Calculated properties

Within DFT-HSE06, Cu1 Ru3 Si2 (space group No. 123) is found to have a computed VBM–CBM gap of 0.00 eV.
Within r²SCAN with HSE06 band edges, antisite Li on the Al sublattice in spodumene (LiAlSi₂O₆) (remark: further charges may be stable) is found to have a number of unpaired electrons in the 0 charge state of 0.00, a number of unpaired electrons in the -1 charge state of 1 and a number of unpaired electrons in the -2 charge state of 0.00.
C30H22Cl6N6Pd (space group P-1) was studied in r²SCAN+rVV10, where its Bader volume averaged over Pd sites equals 20.1 Å3, its Bader volume averaged over C sites equals 10.4 Å3, its Bader volume averaged over N sites equals 13.1 Å3, its Bader volume averaged over H sites equals 6.2 Å3 and its Bader volume averaged over Cl sites equals 29.9 Å3.
Within PET-MAD-S 1.6 (machine-learned potential), K2Na2SeTe (space group P4mm) is found to have a lowest Γ-point phonon frequency excluding acoustic modes (imaginary reported as negative) of 71.64 cm^-1.
As2 Se3 (space group No. 164) was studied in r²SCAN+rVV10 (remark: without LO-TO splitting), where its top zone-centre optical mode equals 257 cm^-1.
Within DFT (LDA), Cu2 Li1 S4 V1 (space group No. 111) (remark: doubtful) is found to have an average high-frequency dielectric constant of 6.021 and a mean long-wavelength refractive index of 2.454.
LaPt2Ge2 (space group P21/m) was studied in DFT-r2SCAN, where its shortest Pt–Ge distance equals 2.50 angstrom and its shortest La–Pt distance equals 3.25 angstrom.
Mo2 V2 W3 (space group No. 12) was studied in DFT-r2SCAN, where its absolute value of the nuclear quadrupole coupling constant of molybdenum equals 0.915 MHz and its highest-frequency Mo NQR line equals 0.243 MHz.
Within DFT-r2SCAN, the (011) surface of Fe3Co (space group Immm) (ending in half a plane of Fe over Fe and Co) is found to have an on-site magnetic moment μ of the outermost Fe atoms of 3.14 μB and an on-site magnetic moment μ of the outermost Co atoms of 1.96 μB.
C₁₀H₁₂Br₂CuN₄O₂ (space group No. 2) was studied in r²SCAN+rVV10, where its average phonon frequency of the Cu atoms equals 172 cm^-1, its average phonon frequency of the C atoms equals 847 cm^-1, its average phonon frequency of the O atoms equals 566 cm^-1, its average phonon frequency of the N atoms equals 722 cm^-1, its average phonon frequency of the H atoms equals 1671 cm^-1 and its average phonon frequency of the Br atoms equals 98 cm^-1.
Br6 Na1 O2 W2 (space group No. 44) was studied in r²SCAN+U+rVV10, where its abs(m_spin) on W (SOC) equals 0.65 μB and its abs(m_spin) on O (SOC) equals 0.14 μB.
Li substituting for Pd in Al3 Pd1 Zr2 (space group No. 194) (1 in every 6 substituted) was studied in DFT-r2SCAN, where its ΔE_sub equals 1.94 eV.